Simulation summary

Tl3Ce2PrS6 in C2/m / r2SCAN+rVV10 shifted to the HSE06 gap (remark: 4f levels left out) / calculated absorption onset energy minus bandgap: 0.39 eV / optical absorption edge at 10 μm⁻¹ (direct transitions only): 4.96 eV / coefficient of direct absorption for 589 nm light: 0.00 per μm / ideal PCE at 0.5 μm absorber thickness (direct transitions only): 5.2 %
ScCuCaSe3 in No. 11 / r2SCAN shifted to the HSE06 gap / calculated absorption onset energy minus bandgap: 0.81 eV / optical absorption edge at 10 μm⁻¹ (direct transitions only): 2.81 eV / coefficient of direct absorption for 589 nm light: 1.3 per μm / ideal PCE at 0.5 μm absorber thickness (direct transitions only): 13.8 %
NiFeP2O8 in No. 146 / r2SCAN+U shifted to the HSE06 gap / calculated absorption onset energy minus bandgap: 0.02 eV / optical absorption edge at 10 μm⁻¹ (direct transitions only): 1.79 eV / coefficient of direct absorption for 589 nm light: 15 per μm / ideal PCE at 0.5 μm absorber thickness (direct transitions only): 29.1 %
Ru2PdRbO8 in No. 12 / r2SCAN shifted to the HSE06 gap / calculated absorption onset energy minus bandgap: 0.05 eV / optical absorption edge at 10 μm⁻¹ (direct transitions only): 1.19 eV / coefficient of direct absorption for 589 nm light: 50 per μm / ideal PCE at 0.5 μm absorber thickness (direct transitions only): 31.4 %
Cd5TeSe4 in P3m1 / r2SCAN+rVV10 shifted to the HSE06 gap / calculated absorption onset energy minus bandgap: 0.66 eV / optical absorption edge at 10 μm⁻¹ (direct transitions only): 3.11 eV / coefficient of direct absorption for 589 nm light: 4.9 per μm / ideal PCE at 0.5 μm absorber thickness (direct transitions only): 19.4 %
HfPm2Rb2Te6 in No. 12 / r2SCAN+rVV10 shifted to the HSE06 gap (remark: 4f levels left out) / calculated absorption onset energy minus bandgap: 0.71 eV / optical absorption edge at 10 μm⁻¹ (direct transitions only): 2.33 eV / coefficient of direct absorption for 589 nm light: 0.00 per μm / ideal PCE at 0.5 μm absorber thickness (direct transitions only): 11.5 %
Np3LiNa2Se6 in No. 12 / r2SCAN+rVV10 shifted to the HSE06 gap / calculated absorption onset energy minus bandgap: 0.33 eV / optical absorption edge at 10 μm⁻¹ (direct transitions only): 1.86 eV / coefficient of direct absorption for 589 nm light: 18 per μm / ideal PCE at 0.5 μm absorber thickness (direct transitions only): 22.5 %
NpFr3F6 in No. 12 / r2SCAN shifted to the HSE06 gap / calculated absorption onset energy minus bandgap: 2.39 eV / optical absorption edge at 10 μm⁻¹ (direct transitions only): 8.56 eV / coefficient of direct absorption for 589 nm light: 0.14 per μm / ideal PCE at 0.5 μm absorber thickness (direct transitions only): 3.4 %
RbVBrCl4 in C2/m / r2SCAN+U+rVV10 shifted to the HSE06 gap / calculated absorption onset energy minus bandgap: 0.02 eV / optical absorption edge at 10 μm⁻¹ (direct transitions only): 3.11 eV / coefficient of direct absorption for 589 nm light: 0.00 per μm / ideal PCE at 0.5 μm absorber thickness (direct transitions only): 10.4 %
UNa3Ge2Se6 in No. 12 / r2SCAN+rVV10 shifted to the HSE06 gap / calculated absorption onset energy minus bandgap: 0.16 eV / optical absorption edge at 10 μm⁻¹ (direct transitions only): 2.26 eV / coefficient of direct absorption for 589 nm light: 8.0 per μm / ideal PCE at 0.5 μm absorber thickness (direct transitions only): 26.7 %
SnPbAg2Br6 in No. 148 / r2SCAN shifted to the HSE06 gap+SOC / calculated absorption onset energy minus bandgap: 0.07 eV / optical absorption edge at 10 μm⁻¹ (direct transitions only): 2.69 eV / coefficient of direct absorption for 589 nm light: 0.00 per μm / ideal PCE at 0.5 μm absorber thickness (direct transitions only): 16.4 %
Sr3AsP2 in No. 189 / r2SCAN+rVV10 shifted to the HSE06 gap / calculated absorption onset energy minus bandgap: 0.85 eV / optical absorption edge at 10 μm⁻¹ (direct transitions only): 2.34 eV / coefficient of direct absorption for 589 nm light: 1.8 per μm / ideal PCE at 0.5 μm absorber thickness (direct transitions only): 11.4 %
AuAgHF6 in No. 1 / r2SCAN shifted to the HSE06 gap / calculated absorption onset energy minus bandgap: 0.11 eV / optical absorption edge at 10 μm⁻¹ (direct transitions only): 2.72 eV / coefficient of direct absorption for 589 nm light: 0.00 per μm / ideal PCE at 0.5 μm absorber thickness (direct transitions only): 8.4 %
La4O4Se2S in Amm2 / r2SCAN shifted to the HSE06 gap / calculated absorption onset energy minus bandgap: 0.12 eV / optical absorption edge at 10 μm⁻¹ (direct transitions only): 2.73 eV / coefficient of direct absorption for 589 nm light: 0.00 per μm / ideal PCE at 0.5 μm absorber thickness (direct transitions only): 9.5 %
Cu2CeSr2S5 in No. 12 / r2SCAN shifted to the HSE06 gap / calculated absorption onset energy minus bandgap: 0.21 eV / optical absorption edge at 10 μm⁻¹ (direct transitions only): 1.72 eV / coefficient of direct absorption for 589 nm light: 9.8 per μm / ideal PCE at 0.5 μm absorber thickness (direct transitions only): 25.9 %
PtLa6O12 in No. 148 / r2SCAN shifted to the HSE06 gap / calculated absorption onset energy minus bandgap: 0.02 eV / optical absorption edge at 10 μm⁻¹ (direct transitions only): 1.18 eV / coefficient of direct absorption for 589 nm light: 27 per μm / ideal PCE at 0.5 μm absorber thickness (direct transitions only): 28.7 %
C11H10Cl2N2O4 in P-1 / r2SCAN+rVV10 shifted to the HSE06 gap / calculated absorption onset energy minus bandgap: 0.01 eV / optical absorption edge at 10 μm⁻¹ (direct transitions only): 3.25 eV / coefficient of direct absorption for 589 nm light: 0.00 per μm / ideal PCE at 0.5 μm absorber thickness (direct transitions only): 2.4 %
Bi2Rh2TiHf in No. 6 / r2SCAN shifted to the HSE06 gap / calculated absorption onset energy minus bandgap: 0.09 eV / optical absorption edge at 10 μm⁻¹ (direct transitions only): 1.75 eV / coefficient of direct absorption for 589 nm light: 28 per μm / ideal PCE at 0.5 μm absorber thickness (direct transitions only): 30.4 %
CuYBaTe3 in No. 11 / r2SCAN+rVV10 shifted to the HSE06 gap / calculated absorption onset energy minus bandgap: 0.93 eV / optical absorption edge at 10 μm⁻¹ (direct transitions only): 2.70 eV / coefficient of direct absorption for 589 nm light: 1.2 per μm / ideal PCE at 0.5 μm absorber thickness (direct transitions only): 13.6 %
C16H14Cu2I2N4S2 in No. 14 / r2SCAN+rVV10 shifted to the HSE06 gap / calculated absorption onset energy minus bandgap: 0.06 eV / optical absorption edge at 10 μm⁻¹ (direct transitions only): 4.03 eV / coefficient of direct absorption for 589 nm light: 0.00 per μm / ideal PCE at 0.5 μm absorber thickness (direct transitions only): 10.5 %
PaTl2NaBr8 in No. 10 / r2SCAN+rVV10 shifted to the HSE06 gap / calculated absorption onset energy minus bandgap: 0.26 eV / optical absorption edge at 10 μm⁻¹ (direct transitions only): 2.76 eV / coefficient of direct absorption for 589 nm light: 0.22 per μm / ideal PCE at 0.5 μm absorber thickness (direct transitions only): 16.0 %
RuCsSe2 in No. 15 / r2SCAN+rVV10 shifted to the HSE06 gap / calculated absorption onset energy minus bandgap: 0.29 eV / optical absorption edge at 10 μm⁻¹ (direct transitions only): 1.40 eV / ideal PCE at 0.5 μm absorber thickness (direct transitions only): 23.1 %
Bi4Se3S3 in Pmc21 / r2SCAN+rVV10 shifted to the HSE06 gap / calculated absorption onset energy minus bandgap: 0.23 eV / optical absorption edge at 10 μm⁻¹ (direct transitions only): 2.19 eV / coefficient of direct absorption for 589 nm light: 5.8 per μm / ideal PCE at 0.5 μm absorber thickness (direct transitions only): 24.0 %
CdCu2O3 in No. 59 / r2SCAN shifted to the HSE06 gap / calculated absorption onset energy minus bandgap: 0.46 eV / optical absorption edge at 10 μm⁻¹ (direct transitions only): 3.10 eV / coefficient of direct absorption for 589 nm light: 0.00 per μm / ideal PCE at 0.5 μm absorber thickness (direct transitions only): 4.0 %